Task: estimate the DFT (r2SCAN) result for NdMnSi2 [Cmcm].
Answer: orbital-resolved DOS at E_F for Nd 5d (eV⁻¹ per Nd atom) 0.30, orbital-resolved DOS at E_F for Mn 3d (eV⁻¹ per Mn atom) 0.50 and orbital-resolved DOS at E_F for Si 3p (eV⁻¹ per Si atom) 0.12

Task: estimate the DFT (r2SCAN) result for PdPt2AuO6 [Cmmm, No. 65].
Answer: orbital-resolved DOS at E_F for Pd 4d (eV⁻¹ per Pd atom) 0.30, orbital-resolved DOS at E_F for Pt 5d (eV⁻¹ per Pt atom) 0.072, orbital-resolved DOS at E_F for Au 5d (eV⁻¹ per Au atom) 0.33 and orbital-resolved DOS at E_F for O 2p (eV⁻¹ per O atom) 0.067

Q: What does DFT (r2SCAN) give for Y4Ga2O [I4/mmm, No. 139]?
A: The orbital-resolved DOS at E_F for Y 4d (eV⁻¹ per Y atom) is 0.28, the orbital-resolved DOS at E_F for Ga 4s (eV⁻¹ per Ga atom) is 0.013, the orbital-resolved DOS at E_F for Ga 4p (eV⁻¹ per Ga atom) is 0.25 and the orbital-resolved DOS at E_F for O 2p (eV⁻¹ per O atom) is 0.016.

Task: estimate the DFT (r2SCAN) result for NbCoGa [P-62m].
Answer: orbital-resolved DOS at E_F for Nb 4d (eV⁻¹ per Nb atom) 0.079, orbital-resolved DOS at E_F for Co 3d (eV⁻¹ per Co atom) 0.064, orbital-resolved DOS at E_F for Ga 4s (eV⁻¹ per Ga atom) 0.003 and orbital-resolved DOS at E_F for Ga 4p (eV⁻¹ per Ga atom) 0.020

Task: estimate the DFT (r2SCAN) result for C15 CaPd2 [Fd-3m, No. 227].
Answer: orbital-resolved DOS at E_F for Ca 3d (eV⁻¹ per Ca atom) 0.16 and orbital-resolved DOS at E_F for Pd 4d (eV⁻¹ per Pd atom) 0.50

Q: What does DFT (r2SCAN) give for Fe4ZnAl [Cmcm, No. 63]?
A: The orbital-resolved DOS at E_F for Fe 3d (eV⁻¹ per Fe atom) is 0.45, the orbital-resolved DOS at E_F for Zn 3d (eV⁻¹ per Zn atom) is 0.015 and the orbital-resolved DOS at E_F for Al 3p (eV⁻¹ per Al atom) is 0.27.

Q: What does DFT (r2SCAN) give for Tb3Pd7P4 [C2/m, No. 12]?
A: The orbital-resolved DOS at E_F for Tb 5d (eV⁻¹ per Tb atom) is 0.41, the orbital-resolved DOS at E_F for Pd 4d (eV⁻¹ per Pd atom) is 0.48 and the orbital-resolved DOS at E_F for P 3p (eV⁻¹ per P atom) is 0.61.

Q: What does DFT (r2SCAN) give for Fe3Al2B2 [P2/m, No. 10]?
A: The orbital-resolved DOS at E_F for Fe 3d (eV⁻¹ per Fe atom) is 0.62, the orbital-resolved DOS at E_F for Al 3p (eV⁻¹ per Al atom) is 0.13 and the orbital-resolved DOS at E_F for B 2p (eV⁻¹ per B atom) is 0.10.

Task: estimate the DFT (r2SCAN) result for LaScPd2Zn2 [P-3m1].
Answer: orbital-resolved DOS at E_F for La 5d (eV⁻¹ per La atom) 1.14, orbital-resolved DOS at E_F for La 4f (eV⁻¹ per La atom) 0.15, orbital-resolved DOS at E_F for Sc 3d (eV⁻¹ per Sc atom) 1.43, orbital-resolved DOS at E_F for Pd 4d (eV⁻¹ per Pd atom) 0.15 and orbital-resolved DOS at E_F for Zn 3d (eV⁻¹ per Zn atom) 0.008

Task: estimate the DFT (r2SCAN) result for Zr3Pt4Si4 [Immm, No. 71].
Answer: orbital-resolved DOS at E_F for Zr 4d (eV⁻¹ per Zr atom) 0.33, orbital-resolved DOS at E_F for Pt 5d (eV⁻¹ per Pt atom) 0.14 and orbital-resolved DOS at E_F for Si 3p (eV⁻¹ per Si atom) 0.083

Q: What does DFT (r2SCAN) give for Mg6IrCu5 [Cmmm, No. 65]?
A: The orbital-resolved DOS at E_F for Ir 5d (eV⁻¹ per Ir atom) is 0.59 and the orbital-resolved DOS at E_F for Cu 3d (eV⁻¹ per Cu atom) is 0.070.

Task: estimate the DFT (r2SCAN) result for La2IrCu [Amm2].
Answer: orbital-resolved DOS at E_F for La 5d (eV⁻¹ per La atom) 0.99, orbital-resolved DOS at E_F for La 4f (eV⁻¹ per La atom) 0.094, orbital-resolved DOS at E_F for Ir 5d (eV⁻¹ per Ir atom) 0.30 and orbital-resolved DOS at E_F for Cu 3d (eV⁻¹ per Cu atom) 0.073

Q: What does DFT (r2SCAN) give for La2Ni5Zn5 [Pmmm, No. 47]?
A: The orbital-resolved DOS at E_F for La 5d (eV⁻¹ per La atom) is 1.04, the orbital-resolved DOS at E_F for La 4f (eV⁻¹ per La atom) is 0.083, the orbital-resolved DOS at E_F for Ni 3d (eV⁻¹ per Ni atom) is 0.58 and the orbital-resolved DOS at E_F for Zn 3d (eV⁻¹ per Zn atom) is 0.016.

Task: estimate the DFT (r2SCAN) result for SrMg2Au3 [Cmcm, No. 63].
Answer: orbital-resolved DOS at E_F for Sr 4d (eV⁻¹ per Sr atom) 0.61 and orbital-resolved DOS at E_F for Au 5d (eV⁻¹ per Au atom) 0.044

Task: estimate the DFT (r2SCAN) result for SrN2 [C2/c].
Answer: orbital-resolved DOS at E_F for Sr 4d (eV⁻¹ per Sr atom) 0.078 and orbital-resolved DOS at E_F for N 2p (eV⁻¹ per N atom) 0.18

Task: estimate the DFT (r2SCAN) result for CaYCu10 [Pmmm, No. 47].
Answer: orbital-resolved DOS at E_F for Ca 3d (eV⁻¹ per Ca atom) 0.49, orbital-resolved DOS at E_F for Y 4d (eV⁻¹ per Y atom) 1.01 and orbital-resolved DOS at E_F for Cu 3d (eV⁻¹ per Cu atom) 0.13